Simulation summary

## Mg2Na3SbSe6 (C2/m)
r2SCAN results
formation energy relative to the convex hull: 7 meV/atom
cohesive energy per atom: 3.10 eV per atom
density: 4.23 g/cm³
heat of formation with spin-orbit effects included: -1.072 eV per atom

## Cu3F12PdRb2 (R-3m)
r2SCAN results
formation energy relative to the convex hull: 9 meV/atom
cohesive energy per atom: 3.62 eV per atom
density: 4.17 g/cm³

## Cl6HgMn (R-3m)
r2SCAN+U+rVV10 results
formation energy relative to the convex hull: 145 meV/atom
density: 2.77 g/cm³
heat of formation with spin-orbit effects included: -0.766 eV per atom

## RbKH2Br4 (I422)
r2SCAN+rVV10 results
formation energy relative to the convex hull: 3 meV/atom
cohesive energy per atom: 2.70 eV per atom
density: 3.30 g/cm³

## CCsO5Pu (P63/mmc)
r2SCAN+U results
formation energy relative to the convex hull: 0.0 meV/atom
density: 5.73 g/cm³

## CrLi4O12Po3 (P2)
r2SCAN results
formation energy relative to the convex hull: 152 meV/atom
cohesive energy per atom: 3.94 eV per atom
density: 6.31 g/cm³
heat of formation with spin-orbit effects included: -1.317 eV per atom

## AlLi2O4Rh (C2/m)
r2SCAN results
formation energy relative to the convex hull: 7 meV/atom
cohesive energy per atom: 5.13 eV per atom
density: 4.95 g/cm³

## GdLiSe2 (I41/amd)
r2SCAN results
formation energy relative to the convex hull: 11 meV/atom
cohesive energy per atom: 4.57 eV per atom
density: 5.58 g/cm³